According to r2SCAN, intermetallic Sc2Hf5Zr4 (space group C2/m, #12) has a mean Bader charge on scandium atoms of 1.18 e, a mean Bader charge on hafnium atoms of -0.44 e and a mean Bader charge on zirconium atoms of -0.04 e.
At the r2SCAN level, intermetallic Ce3Sn (space group Pm-3m, #221) shows a mean Bader charge on cerium atoms of 0.59 e and a mean Bader charge on tin atoms of -1.77 e.
At the r2SCAN level, strontium palladium antimonide (Sr2Pd12Sb7) (space group P-3, #147) shows a mean Bader charge on strontium atoms of 1.42 e, a mean Bader charge on palladium atoms of -0.38 e and a mean Bader charge on antimony atoms of 0.25 e.
At the r2SCAN+rVV10 level, cesium lithium terbium chloride (Cs2LiTbCl6) (space group Fm-3m, #225) shows a mean Bader charge on cesium atoms of 0.87 e, a mean Bader charge on lithium atoms of 0.92 e, a mean Bader charge on terbium atoms of 2.11 e and a mean Bader charge on chlorine atoms of -0.80 e.